{"formula": "rhombohedral ordered NaGaS₁.₅Se₀.₅", "sg": "R3m, rhombohedral", "case": "same cell size and shape as In₂Ga₂S₃Se", "xc": "r2SCAN+D3(BJ)", "density of states within about 0.2 eV of the Fermi level [states/eV per atom]": 0.670}
{"formula": "hexagonal Sr₂PtGa₃", "sg": "P6₃/mmc, hexagonal", "xc": "r2SCAN", "states at Fermi level with spin-orbit coupling [per eV per atom]": 0.30}
{"formula": "Na2HgSI2", "sg": "Cmcm", "xc": "r2SCAN+rVV10", "nearest neighbours (Hg–S) [Å]": 2.36, "nearest neighbours (Na–S) [Å]": 2.90, "nearest neighbours (Na–I) [Å]": 3.14}
{"formula": "tetragonal ZrTiSb", "sg": "P4/nmm, tetragonal", "xc": "r2SCAN", "plasma frequency [eV]": 2.26, "rms Fermi velocity [×10⁵ m/s]": 2.78, "resistivity times mean free path [×10⁻¹⁶ Ω m²]": 30.4, "lowest plasma frequency [eV]": 2.16, "highest plasma frequency [eV]": 2.30, "resistivity times mean free path along best axis [×10⁻¹⁶ Ω m²]": 28.7}
{"formula": "monoclinic Cs₃Pu(PO₄)₂", "sg": "C2/m, monoclinic", "xc": "r2SCAN", "energy above hull [meV/atom]": 0.0, "cohesive energy [eV/atom]": 5.18, "density [g/cm³]": 5.35, "formation energy with spin-orbit coupling [eV/atom]": -2.685}
{"formula": "pyrite-type RuSe₂(100) grown on orthorhombic FeSe₂(101)", "xc": "r2SCAN+rVV10", "work of separation [J/m²]": 1.58, "shortest distance across [Å]": 2.41, "interface dipole [eV]": -0.0909}
{"formula": "tetragonal TiCo₄Ir₃", "sg": "I4/mmm, tetragonal", "case": "P = 9 GPa", "xc": "PBEsol", "lattice constant a [Å]": 4.188, "lattice constant c [Å]": 10.98, "density [g/cm³]": 14.84, "mean distance to the nearest neighbour [Å]": 2.486}
{"formula": "cubic HfWZn₄", "sg": "F4̄3m, cubic", "xc": "LDA", "volume [Å³/atom]": 14.0}